* Cd3F2Br2Cl2 (Fmmm): PBEsol+D3(BJ) (remark: doubtful: the cell and its end members may not have kept one structure) enthalpy of mixing ΔH_mix from the I4/mmm end members Cd3F2Br4 and Cd3F2Cl4 -1.834 meV atom⁻¹